Computed values

cubic Sc2O3 in Ia-3, interstitial Ta | DD-RSH-CAM | zero phonon line (electron capture at charge +5) 3.88 eV | relaxation energy (electron capture at charge +5) 1.19 eV | mean phonon energy (electron capture at charge +5) 71 meV | lower bound on the Huang Rhys factor (electron capture at charge +5) 16.7 | classical barrier to nonradiative capture (electron capture at charge +5) 1.53 eV | emission peak if radiative (electron capture at charge +5) 2.70 eV
Ag2O3 in Fdd2, Tm on Ag's site | r²SCAN with HSE06 band edges | zero phonon line (hole capture at charge 0) 0.96 eV | relaxation energy (hole capture at charge 0) 0.15 eV | emission peak if radiative (hole capture at charge 0) 0.81 eV